{"formula": "CuMnLiGe", "sg": "F-43m", "xc": "DFT (r2SCAN)", "unit-cell volume [Å³]": 214.7, "number of atoms in the cell": 16}
{"formula": "CdHg2TeSe2", "sg": "I-4m2", "xc": "HSEsol", "unit-cell volume [Å³]": 360.2, "number of formula units Z": 2, "volume per atom [Å³]": 30.02}